DFT results

[r²SCAN] Sr15CaSc32O64 (Fmm2): magnetic moment per formula unit = 0.00 μB
[r²SCAN] Co4Pt (I4/m, tetragonal): magnetic moment per formula unit = 8.07 μB
[r2SCANh] NaLi2AlP2 (I-42d): magnetic moment per formula unit = 0.00 μB
[r²SCAN] KPuO2(CO3) (P63/mmc): magnetic moment per formula unit = 0.00 μB
[r2SCAN+rVV10] ReH3CO3 (Pmn21, orthorhombic): magnetic moment per formula unit = 0.00 μB
[r²SCAN] Cu4PtO5 (P2/m, monoclinic): magnetic moment per formula unit = 0.00 μB
[r2SCAN+rVV10] pyrite-type SnO2 (Pa-3): magnetic moment per formula unit = 0.00 μB
[GGA-PBEsol] FePt3Ni2 (P2/m) (remark: another spin order may be lower): magnetic moment per formula unit = 5.18 μB
[r2SCAN+U] FeMoO4 (Cmmm, orthorhombic): magnetic moment per formula unit = 0.00 μB
[GGA-PBE] Fe3Rh20B6 (Fm-3m, cubic) (remark: another spin order may be lower): magnetic moment per formula unit = 10.70 μB
[GGA-PBEsol] NpPd2Si2 (I4/mmm, tetragonal): magnetic moment per formula unit = 0.00 μB
[GGA-PBE] RhNi2Zn2C2 (Pbam, orthorhombic): magnetic moment per formula unit = 0.00 μB
[r2SCAN+rVV10] BaSn2P2 (P42mc, tetragonal): magnetic moment per formula unit = 0.00 μB
[r2SCAN+rVV10] CsRbK2Pt2 (P-3m1, trigonal): magnetic moment per formula unit = 0.00 μB
[r2SCAN+rVV10] FrCs2AgAt4 (I-42m): magnetic moment per formula unit = 0.00 μB
[GGA-PBEsol] Mn2RuC6As6 (P-31m, trigonal) (remark: another spin order may be lower): magnetic moment per formula unit = 9.99 μB
[HSE] MnRu3Ge4 (R3, rhombohedral) (remark: another spin order may be lower): magnetic moment per formula unit = 4.73 μB
[r2SCAN+U] ScInCrF6 (C2, monoclinic): magnetic moment per formula unit = 4.00 μB
[GGA-PBEsol] NiFe (Pm-3m): magnetic moment per formula unit = 3.43 μB
[r²SCAN] TaCrP (P-62m, hexagonal): magnetic moment per formula unit = 0.42 μB
[r2SCAN+rVV10] Hf5Pt3B (P63/mcm, hexagonal): magnetic moment per formula unit = 0.00 μB
[GGA-PBEsol] BaSrCuWO6 (I-4) (remark: another spin order may be lower): magnetic moment per formula unit = 0.77 μB
[GGA-PBE] V4MnSb2 (I4/mcm, tetragonal): magnetic moment per formula unit = 0.00 μB
[r2SCAN+rVV10] RaPtF6 (R-3m): magnetic moment per formula unit = 0.00 μB
[r2SCAN+rVV10] zincblende MnTe: magnetic moment per formula unit = 0.00 μB
[r²SCAN] BaCr2Al2O7 (Cmcm, orthorhombic) (remark: another spin order may be lower): magnetic moment per formula unit = 6.0 μB
[HSEsol] HfVN2 (P4/mmm, tetragonal) (remark: another spin order may be lower): magnetic moment per formula unit = 1.93 μB
[r²SCAN] La5Si4 (P41212, tetragonal) (remark: the magnetic order is undecided): magnetic moment per formula unit = 2.00 μB
[r²SCAN] MgOsO4 (P21/c): magnetic moment per formula unit = 0.00 μB
[r²SCAN] Gd2ZnSi2 (P4/mbm, tetragonal): magnetic moment per formula unit = 0.00 μB
[r2SCAN+rVV10] Y2TaS5 (P-3, trigonal) (remark: the magnetic order is undecided): magnetic moment per formula unit = 0.12 μB
[SCAN] Eu2AgCuP2 (P-6m2, hexagonal) (remark: another spin order may be lower): magnetic moment per formula unit = 14.01 μB